La2YTaO7 (Cmcm)
functional: DFT (r2SCAN)
bulk modulus: 151 GPa

NaInHfF6 (P312), +2% (10-10) biaxial strain
functional: AK13
computed smallest direct gap: 6.309 eV